PBEsol+SOC predicts that WFeCoSi (space group F-43m) (on the lattice of NbFeCoSi) has a magnetization M of 0.62 Bohr magnetons per atom.
r2SCAN gives the (10-10) facet of Zr-Ta-Ir compound Zr₂Ta₃Ir (space group P6₃/mmc) (terminated by half a plane of Ir, with 2 Ta beneath) a specific surface energy of 2.67 J m-2.